First-principles data

LiAlTe2 (I-42d), Al on Li's site, in the growth that favours it most by r2SCAN+rVV10 with HSE06 band edges => formation energy at the VBM for charge state +2 -1.81 eV, formation energy at the VBM for charge state +1 -0.06 eV, formation energy at the VBM for charge state 0 1.70 eV, formation energy at the VBM for charge state -1 4.56 eV, formation energy at the VBM for charge state -2 7.60 eV, formation energy at the VBM for charge state -3 11.01 eV
BaLaB12 (#123) by DFT (r2SCAN) => bulk modulus B_0 166 GPa
CsMn4Cl9 (I41/a) by r2SCAN+U+rVV10 => shear elastic modulus 12.2 GPa, Young's modulus E 31.1 GPa, lateral contraction ratio ν 0.28, ρ 3.23 g/cm³, B 23.2 GPa, universal anisotropic index 0.36; vs measured: density 3.22 g/cm³ (X-ray density)
SnO2(110)/AlTaO4(010) interface by r2SCAN+rVV10 => interface separation energy 1.28 J/m2, d_min (film–substrate) 1.81 angstrom, interface dipole Δ 0.412 eV
ScZr2Te4 (#12) by r2SCAN+rVV10 => bulk modulus B_0 60 GPa
Ru2Si(001)/SnO2(110) interface by r2SCAN+rVV10 => d_min (film–substrate) 1.74 angstrom, interface dipole Δ -1.43 eV
Mn3Sn2Se2 (#166), As_Sn center (12-fold site), 1 out of 8 by DFT (r2SCAN) (remark: doubtful: it includes the strain energy of another functional's geometry) => substitution energy E_sub 0.14 eV
RbBr6Cl (#1) by r2SCAN with spin–orbit coupling => valence-band spin splitting Δ_v 71 meV, energy separation of the spin-split conduction bands 16 meV
LaMg7 (#187) by DFT (r2SCAN) => volume-normalised absorption cross-section of a small spherical particle in water over 400–700 nm 15 μm²/μm³, volume-normalised absorption cross-section of a small spherical particle in water over 700–1350 nm 2.8 μm²/μm³
TaVC2 (#166) by DFT (r2SCAN) => bulk modulus B_0 291 GPa
half-Heusler TiIrAs (#216), ε_biax = -0.5% in the (001) plane by DFT (LDA) => theoretical band gap E_g 0.83 eV
La4GaPS2 (#10) by r2SCAN+rVV10 => volume-normalised absorption cross-section of a small spherical particle in water over 400–700 nm 20 μm²/μm³, volume-normalised absorption cross-section of a small spherical particle in water over 700–1350 nm 11 μm²/μm³
wurtzite aluminum nitride, migration of the oxygen interstitial, q = 0 by hybrid DFT (HSE06) (remark: r2SCAN's value in the smaller cell, where this and the later corrections are taken, differs from the larger cell's by 0.25 eV; this method missed its lab check) => barrier to long-range migration in 3D 2.09 eV
Rb3BaBi(P2O7)2 (P21) by DFT (r2SCAN) => second-order elastic constant C46 0.8 GPa
LaN(100)/BaMg2P2(0001) interface by r2SCAN+rVV10 => interface separation energy 1.29 J/m2, d_min (film–substrate) 2.10 angstrom, interface dipole Δ -1.01 eV
KI(110)/Sc2O3(110) interface by r2SCAN+rVV10 => interface separation energy 0.482 J/m2, d_min (film–substrate) 2.58 angstrom, interface dipole Δ 0.00338 eV